| compound | space group | system | functional | remark | result | measured |
|---|---|---|---|---|---|---|
| V3Mn3Fe4Si2C2 | No. 216 | double counting: fixed, bands: r2scan, kelvin: 600 | r2SCAN+DMFT at 600 K with a fixed double counting | - | magnetic-ion contribution to the states at the poorer edge of the DMFT gap (0 if there is no gap or a wide band sets it) 0.00 % | - |
| Na2Li2SrBi2 | No. 166 | - | r2SCAN+rVV10 | - | EFG Vzz (Na) -0.41 ×10²¹ V/m²; EFG asymmetry parameter η at the Na site 0.00; absolute value of the nuclear quadrupole coupling constant of sodium 1.03 MHz; max. NQR freq. (Na) 0.514 MHz; EFG Vzz (Li) 0.20 ×10²¹ V/m²; EFG asymmetry parameter η at the Li site 0.00 | - |
| β-SnB4O7 | - | tin self-interstitial | hybrid DFT (HSE06) | further charges may be stable | (+2/+4) CTL above the VBM 1.89 eV; (+2/+4) CTL below the CBM 2.91 eV; (0/+2) CTL above the VBM 2.96 eV; (0/+2) CTL below the CBM 1.83 eV | - |
| beta-NaHSO4 | - | n-type carriers | HSE06+SOC | - | thermopower at 300 K for a doping level of 1e+18 cm⁻³ -415 μV K⁻¹; thermopower at 300 K for a doping level of 1e+19 cm⁻³ -224 μV K⁻¹; thermopower at 300 K for a doping level of 1e+20 cm⁻³ -73 μV K⁻¹ | - |
| BiTeAt | No. 156 | - | r2SCAN+rVV10 shifted to the HSE06 gap | - | calculated excess of the optical onset over the energy gap 0.08 eV; direct optical absorption onset E_onset at 10 μm⁻¹ 1.94 eV; α_dir(589 nm) 16 per μm; photovoltaic efficiency limit of a 0.5 μm film from direct optical transitions 29.4 % | - |
| Ni5CuGa6 | No. 65 | - | DFT (r2SCAN) | - | occupation n_3d per Ni atom 8.9; DOS-weighted average of E − EF over occupied Ni 3d states -2.19 eV; occupation n_3d per Cu atom 9.7; DOS-weighted average of E − EF over occupied Cu 3d states -4.01 eV; occupation n_4s per Ga atom 1.1; DOS-weighted average of E − EF over occupied Ga 4s states -7.88 eV | - |
| Zn4Be3Si3O12S | P-43n | - | DFT (r2SCAN) | - | maximum polar LO phonon wavenumber 1034 cm-1 | - |
| IrSbTe | No. 14 | - | DFT (r2SCAN) | - | E_above_hull 0.0 meV per atom; cohesive energy 4.46 eV atom⁻¹; crystallographic density Dx 10.52 g/cc; DFT+SOC formation energy -0.462 eV atom⁻¹ | IrSbTe (pyrite type, P213): density 11.2 g/cm³ (298 K, ordered, X-ray density) |
| SrCuZn2Al | No. 44 | - | DFT (r2SCAN) | - | bulk modulus 62 GPa | - |
| CdSnAsP | No. 9 | - | r2SCAN+rVV10 | - | hole effective mass at 18° from the c* axis 0.21 m0; hole effective mass along [010] 0.42 m0; mh at 18° to [100] 0.44 m0 | - |
| Zn4InAs3 | No. 166 | - | HSE06+SOC | - | intrinsic charge-carrier density (ni, 300 K) 4.9e+20 cm^-3; intrinsic charge-carrier density (ni, 600 K) 5.1e+20 cm^-3; intrinsic charge-carrier density (ni, 900 K) 5.3e+20 cm^-3 | - |
| amorphous Ge27S73 | - | - | r2SCAN with HSE06's shift | a learned potential made the glass | refractive index at 1550 nm 2.020 | - |
| NbVS2Se2 | No. 164 | ferromagnetic order | rVV10+SOC | - | DOS within ~0.4 eV of EF 0.625 states/eV per atom; largest on-site spin moment 0.804 μ_B; largest single-atom μ_orb (magnitude) 0.010 μ_B | - |
| Cd2Sn2Sb3As | No. 5 | - | GW (G0W0 from HSE06) | - | calculated bandgap energy 0.12 eV | - |
| PdGeAs2 | No. 148 | - | r2SCAN+rVV10 | - | formation energy from the elements -0.16 eV atom⁻¹ | - |
| Ni9Al2Sn | P4/mmm | - | DFT (r2SCAN) | - | Fermi-level density of states 0.59 per eV per atom | - |